r²SCAN+DMFT at 600 K gives Sr2CoN2 in I4/mmm (double counting: following, bands: r2scan, kelvin: 600) a magnetic-ion character at the poorer band edge in DMFT, set to 0 if gapless or if a wide band determines the gap of 39 %.
DFT (r2SCAN) gives TaCo5 in Cmmm a reflectance at 450 nm of 61 %, a reflectance at 550 nm of 60 %, a reflectance at 633 nm of 59 % and a reflectance at 650 nm of 60 %.
DFT (r2SCAN) gives Co3WN5 in P3m1 a max. atomic moment of 1.35 μ_B, a saturation magnetization of 0.00 T, an absolute DOS spin polarization at EF of 0.00 % and a ferromagnetic stabilization energy relative to the lowest competing magnetic order of -57 meV per magnetic atom.
Measurements on Sr2TiO4 (I4/mmm) find a formation enthalpy of -2287.4 kJ/mol (298 K). r²SCANh predicts that K2NiF4-type Sr2TiO4 has an E_form of -3.4 eV atom⁻¹.
DFT (r2SCAN) predicts that the (10-11) surface of Sr7CaPt2O12 in R32 (ending in Sr over O, from the bulk band edges) has a surface ionisation energy of 3.9 eV.
r²SCAN+rVV10 predicts that a (010)-oriented Ge2Te2S surface in Cmc2_1 (Te-terminated, with Ge beneath) has a direction-averaged surface stress (tensile positive) of 0.2 N/m.
hybrid DFT (HSE06) predicts that BaPd2S4 in P21/m has a calculated minimum vertical gap between the valence and conduction bands of 2.00 eV and a calculated SOC-corrected band gap of 1.78 eV.
r²SCAN+rVV10 with HSE06 band edges predicts that the α-BaCu2S2 (001)/trigonal CaMg2Sb2 (0001) heterojunction has a barrier height for holes going from BaCu2S2 to CaMg2Sb2 of -0.42 eV and a barrier height for electrons going from CaMg2Sb2 to BaCu2S2 of 0.43 eV.
DFT (r2SCAN) gives Sc2CuAl8 in P4/mmm an incompressibility of 95 GPa.
Experimentally, K2RuCl6 (Fm-3m) has a density of 2.782 g/cm³. r²SCAN+rVV10 predicts that K2RuCl6 in C2/m has an E above hull of 0.0 meV/atom, a cohesive energy of 3.37 eV atom⁻¹ and a crystallographic density Dx of 2.90 g cm⁻³.
r²SCAN+rVV10 gives Na2AgSb in Cmcm an electron effective mass m* of 0.40 mₑ.
r²SCAN+rVV10 gives C7H8N4 in P2_12_12 a shortest C–H distance of 1.08 Å and a shortest C–N distance of 1.32 Å.
DFT (r2SCAN) gives Sr2Ni4InSb3 in P-4m2 an average partial charge on strontium by Bader partitioning of 1.38 e, an average partial charge on nickel by Bader partitioning of -0.39 e, an average partial charge on indium by Bader partitioning of 0.14 e and an average partial charge on antimony by Bader partitioning of -0.44 e.
DFT (r2SCAN) gives ZrRhP in Pnma a volume per atom of 15 Å^3/atom.
hybrid DFT (HSE06) gives rock-salt TiC in Fm-3m (+1.5% uniaxial strain along [001], other dimensions held) (remark: without LO-TO splitting) an ω_max(Γ) of 526 cm^-1.
r²SCAN+rVV10 gives Pb15CoTe24 in P1 a rigidity modulus of 12 GPa and a Young's modulus of elasticity of 31 GPa.